Co$_3$OF$_4$ (space group #44) | PET-OMat, harmonic, at constant volume, on a structure that the potential relaxed and DFT didn't | harmonic phonon heat capacity at 298 K calculated with a machine-learned potential 171.2 J/(mol K)
YNi$_2$In (space group #225) | a learned potential, harmonic, at constant volume, on a structure that the potential relaxed and DFT didn't | harmonic phonon heat capacity at 298 K calculated with a machine-learned potential 96.0 J/(mol K)
Pd$_2$CuGa (space group #139) | a learned potential, harmonic, at constant volume, on a structure that the potential relaxed and DFT didn't | harmonic phonon heat capacity at 298 K calculated with a machine-learned potential 94.8 J/(mol K)
TlInS$_2$ (thallium indium disulfide) (space group #119) | a learned potential, harmonic, at constant volume, on a structure that the potential relaxed and DFT didn't | harmonic phonon heat capacity at 298 K calculated with a machine-learned potential 93.6 J/(mol K)
Ni$_2$H$_3$AsO$_6$ (space group #8) | a learned potential, harmonic, at constant volume, on a structure that the potential relaxed and DFT didn't | harmonic phonon heat capacity at 298 K calculated with a machine-learned potential 168 J/(mol K)
KCa$_4$B$_3$O$_9$ (space group #38) | a learned potential, harmonic, at constant volume, on a structure that the potential relaxed and DFT didn't | harmonic phonon heat capacity at 298 K calculated with a machine-learned potential 291 J/(mol K)
NaPb$_2$SbTe$_4$ (space group #12) | a learned potential, harmonic, at constant volume, on a structure that the potential relaxed and DFT didn't | harmonic phonon heat capacity at 298 K calculated with a machine-learned potential 196.0 J/(mol K)
SrCdO2 (space group Pmmm, orthorhombic) | a learned potential, harmonic, at constant volume, on a structure that the potential relaxed and DFT didn't | harmonic phonon heat capacity at 298 K calculated with a machine-learned potential 88.0 J/(mol K)
Pb2Si3O8 (space group I-43m) | a learned potential, harmonic, at constant volume, on a structure that the potential relaxed and DFT didn't | harmonic phonon heat capacity at 298 K calculated with a machine-learned potential 222 J/(mol K)
LiCaSb (space group #129) | a learned potential, harmonic, at constant volume, on a structure that the potential relaxed and DFT didn't | harmonic phonon heat capacity at 298 K calculated with a machine-learned potential 68.7 J/(mol K)
Ba4Sb2O (space group I4mm) | a learned potential, harmonic, at constant volume, on a structure that the potential relaxed and DFT didn't | harmonic phonon heat capacity at 298 K calculated with a machine-learned potential 169.4 J/(mol K)
K2Li3InTe4 (space group P42/nnm), element: K | a learned potential, harmonic, at constant volume, on a structure that the potential relaxed and DFT didn't | harmonic phonon heat capacity at 298 K calculated with a machine-learned potential 234 J/(mol K)
Li$_2$Hg$_2$In (space group #127) | a learned potential, harmonic, at constant volume, on a structure that the potential relaxed and DFT didn't | harmonic phonon heat capacity at 298 K calculated with a machine-learned potential 116.5 J/(mol K)
CdGaAlS$_4$ (space group #82) | a learned potential, harmonic, at constant volume, on a structure that the potential relaxed and DFT didn't | harmonic phonon heat capacity at 298 K calculated with a machine-learned potential 151.9 J/(mol K)
TiGeSb (space group #129) | a learned potential, harmonic, at constant volume, on a structure that the potential relaxed and DFT didn't | harmonic phonon heat capacity at 298 K calculated with a machine-learned potential 70.2 J/(mol K)
AgReO4 (space group Pnma) | a learned potential, harmonic, at constant volume, on a structure that the potential relaxed and DFT didn't | harmonic phonon heat capacity at 298 K calculated with a machine-learned potential 115.2 J/(mol K)